Calculated properties

With r2SCAN+U+rVV10, we obtain for triclinic Br8Fe2Li (P-1, No. 2) a unit cell volume (11 atoms) of 332.4 Å³.

With HSE06+D3, we obtain for orthorhombic O3Se (Cmcm, No. 63) a cell volume V of 337.1 Å³, a number of formula units Z of 4 and a volume per atom of 21.07 Å³.

With r2SCAN, we obtain for monoclinic Hg2KScTe4 (C2/m, No. 12) a unit cell volume of 552.3 Å³, a number of atoms in the cell of 16 and a volume per atom of 34.52 Å³.

With PBE, we obtain for hexagonal HfLuS2 (P63/mmc, No. 194) a unit-cell volume of 294.4 Å³ and a number of formula units Z of 4.